Computed values

Calculations on YZr$_{4}$N$_{4}$ (space group C2/m, monoclinic) with r²SCAN+rVV10 yield a ΔE$_{f}$ of -1.80 eV/atom. Calculations on Y2SiTe (space group R3m) with r²SCAN+rVV10 yield a ΔE$_{f}$ of -1.23 eV/atom. With AM05, we obtain for CoAuAgIn (space group I$\bar{4}$m2, tetragonal) (remark: doubtful: it includes the strain energy of another functional's geometry) a ΔE$_{f}$ of 0.15 eV/atom. Calculations on In$_{7}$P$_{3}$AsSb$_{3}$ (space group R3m, rhombohedral) with PET-MAD-S 1.6+D3(BJ) (machine-learned potential) yield a ΔE$_{f}$ of -0.25 eV/atom. Calculations on FeSi-type manganese monosilicide with HSE yield a ΔE$_{f}$ of 0.00 eV/atom. When it is measured, the formation enthalpy is -60.7 kJ/mol (298 K). With r²SCAN, we obtain for Cu$_{8}$Bi (space group Pmma, orthorhombic) a ΔE$_{f}$ of 0.03 eV/atom. Calculations on TiV$_{3}$O$_{9}$ (space group C2/c, monoclinic) with r²SCAN yield a ΔE$_{f}$ of -2.69 eV/atom. Calculations on NaRa$_{3}$RuO$_{6}$ (space group R$\bar{3}$c, rhombohedral) with r²SCAN yield a ΔE$_{f}$ of -2.23 eV/atom. With r²SCAN+rVV10, we obtain for K$_{2}$UGeTe$_{4}$ (space group P2/m, monoclinic) a ΔE$_{f}$ of -0.91 eV/atom. With r²SCAN, we obtain for Zn$_{2}$GaTaN$_{4}$ (space group Pmn2$_{1}$, orthorhombic) a ΔE$_{f}$ of -0.68 eV/atom. With r²SCAN+rVV10, we obtain for ordered Mg$_{0.5}$Cd$_{0.5}$Po (space group R3m, rhombohedral) a ΔE$_{f}$ of -0.51 eV/atom. Calculations on W$_{3}$IrPt$_{2}$ (space group P4/mmm, tetragonal) with SCAN (remark: doubtful: it includes the strain energy of another functional's geometry) yield a ΔE$_{f}$ of -0.28 eV/atom. With r²SCAN, we obtain for Rh$_{8}$In (space group I4/mmm, tetragonal) a ΔE$_{f}$ of -0.05 eV/atom. Calculations on LiBiO2 (space group Pbcm) with r²SCAN yield a ΔE$_{f}$ of -1.51 eV/atom. Calculations on Pd$_{3}$AgSn$_{2}$Sb$_{6}$ (space group R$\bar{3}$, rhombohedral) with AM05 (remark: doubtful: it includes the strain energy of another functional's geometry) yield a ΔE$_{f}$ of -0.22 eV/atom. With r²SCAN+rVV10, we obtain for V6GaAs (space group Pm-3) a ΔE$_{f}$ of -0.40 eV/atom.